Simulation summary

With DFT (r2SCAN), we obtain for CdZn4S5 (R3m) a cell volume (hexagonal axes) of 619.1 Å³ and a number of formula units Z of 3.
Calculations on CeCo2B6 (Immm) with DFT (PBE) yield a cell volume of 162.0 Å³, a number of atoms in the cell of 18 and a volume per atom of 9.000 Å³.
With r2SCAN+rVV10, we obtain for SnGeO2 (P4mm) a cell volume (4 atoms) of 61.40 Å³.
Calculations on Sr2NiTaO6 (Fm-3m) with r2SCAN+U yield a cell volume (Z = 4) of 484.8 Å³.
Calculations on Sc8SiC5 (I-4) with PET-OMat-S (machine-learned potential) yield a cell volume of 440.8 Å³, a number of atoms in the cell of 28 and a volume per atom of 15.74 Å³.
With DFT (PBEsol), we obtain for MoFe2Al (Fm-3m) (remark: not the ground state) a cell volume (Z = 4) of 193.2 Å³.
Calculations on CaGa2S2Te2 (C2) with r2SCAN+D3(BJ)-ATM yield a cell volume (Z = 2) of 399.7 Å³ and a volume per atom of 28.55 Å³.
Calculations on half-Heusler HfNiSn (F-43m) with vdW-DF-cx yield a cell volume of 220.8 Å³ and a number of formula units Z of 4.
Calculations on LaCrS3 (Pnma) with DFT (PBE) yield a cell volume of 393.6 Å³ and a number of atoms in the cell of 20.
Calculations on Laves phase CsBi2 (Fd-3m) with r2SCAN+rVV10 yield a cell volume of 909.4 Å³, a number of atoms in the cell of 24 and a volume per atom of 37.89 Å³.
Calculations on Al7P2As3Bi2 (R3m) with hybrid DFT (HSE06) yield a cell volume (hexagonal axes) of 1029 Å³ and a number of formula units Z of 3.
With DFT (PBE), we obtain for Hf2ZrNb2N5 (I4mm) a cell volume (Z = 2) of 228.3 Å³.
With DFT (PBEsol), we obtain for MgAs2TiS6 (R3) a cell volume (hexagonal axes) of 617.8 Å³ and a number of formula units Z of 3.
Calculations on MgAlB4 (P6/mmm) with DFT (PBEsol) yield a cell volume of 53.35 Å³ and a number of atoms in the cell of 6.
Calculations on ScNiB4 (Cmmm) with DFT (r2SCAN) yield a cell volume (Z = 4) of 209.3 Å³.
With DFT (PBEsol), we obtain for LiAg2SO4F (P-42m) a cell volume (9 atoms) of 113.1 Å³.
Calculations on Y3Sc2InN6 (Pmm2) with DFT (r2SCAN) yield a cell volume of 159.5 Å³ and a number of formula units Z of 1.
With DFT (PBEsol), we obtain for Pd2AlGa (P4/mmm) a cell volume (4 atoms) of 56.68 Å³.
Calculations on (NH4)6Sb4(SO4)3F12 (P3) with DFT (PBEsol) yield a cell volume (183 atoms) of 1916 Å³.
With DFT (r2SCAN), we obtain for NaLaBe4N4 (I422) a cell volume of 221.0 Å³, a number of formula units Z of 2 and a volume per atom of 11.05 Å³.
Calculations on AgCd2PuO6 (R3) with DFT (r2SCAN) yield a cell volume (hexagonal axes, 30 atoms) of 419.7 Å³.
Calculations on La4Te3S (R-3m) with DFT (r2SCAN) yield a cell volume (hexagonal axes) of 766.6 Å³ and a number of atoms in the cell of 24.
Calculations on H2TeO3 (P1) with r2SCAN+D3(BJ) yield a cell volume (12 atoms) of 128.8 Å³ and a volume per atom of 10.74 Å³.
Calculations on BaSnS2 (P21/c) with DFT (r2SCAN) yield a cell volume (16 atoms) of 474.7 Å³.
With DFT (r2SCAN), we obtain for LaNb7O12 (P21/c) a cell volume (Z = 4) of 997.6 Å³.
With DFT (r2SCAN), we obtain for La9Al3N2 (P4/mmm) a cell volume of 390.6 Å³, a number of formula units Z of 1 and a volume per atom of 27.90 Å³.
With PET-OMat-S+D3(BJ) (machine-learned potential), we obtain for HfSn3S8 (P3m1) a cell volume (12 atoms) of 269.6 Å³ and a volume per atom of 22.46 Å³.
Calculations on ZrSiSe4 (I41/amd) with SevenNet-0 (machine-learned potential) yield a cell volume of 616.2 Å³ and a number of atoms in the cell of 24.
With r2SCAN+rVV10, we obtain for KLa3TeSe2 (P4/nmm) a cell volume of 506.4 Å³, a number of formula units Z of 2 and a volume per atom of 36.17 Å³.
Calculations on α-PtO2 (P-3m1) with r2SCAN+D3(BJ) yield a cell volume (Z = 1) of 34.50 Å³.
With DFT (r2SCAN), we obtain for K2NiAs2 (Cmcm) a cell volume of 510.0 Å³, a number of atoms in the cell of 20 and a volume per atom of 25.50 Å³.
Calculations on Li10Pd3Si2 (Cm) with r2SCAN+rVV10 yield a cell volume of 426.0 Å³, a number of formula units Z of 2 and a volume per atom of 14.20 Å³.